Simulation summary

Task: estimate the HSE06 result for Cu2ZnSiTeS3 [Cm] (remark: with a line 94% as strong at 498 cm⁻¹).
Answer: position of the strongest IR peak (HSE06) 464 1/cm